trigonal Nb5Mo4 (0001) surface (P-3m1), 8.3 Å slab by r2SCAN+SOC (remark: doubtful: it includes the strain energy of another functional's geometry) -> surface energy γ 2.71 J/m²
orthorhombic HfZr5N3 (061) surface (Cmmm) by DFT-r2SCAN -> surface energy γ 2.07 J/m²
monoclinic SrCaFeTaO6 (010) surface (P21) by DFT-r2SCAN -> surface energy γ 1.31 J/m²
Fe2TiGa (Fm-3m), (100) surface by DFT-r2SCAN -> surface energy γ 1.93 J/m²